First-principles data

triclinic BiAgP₂S₆ [P1̄, #2] by r2SCANh -> formation energy -0.35 eV per atom
orthorhombic sodium copper arsenide (Na₂CuAs) [Cmcm, #63], holes by r2SCAN + spin-orbit coupling (remark: The undoped crystal's own electrons and holes change the coefficient by 10 μV/K or more up to 10¹⁹ per cm³ at 900 K, and the second set's often at heavier doping and lower temperature too. Those values hang on the gap, and on giving electrons and holes the same relaxation time. r2SCAN usually makes a gap too narrow. HSE06 gives these bands a gap of 1.27 eV) -> Seebeck coefficient at 600 K (doping 1e+18 per cm³) 668 μV/K, Seebeck coefficient at 600 K (doping 1e+19 per cm³) 471 μV/K, Seebeck coefficient at 600 K (doping 1e+20 per cm³) 278 μV/K, Seebeck coefficient at 600 K (doping 1e+21 per cm³) 100 μV/K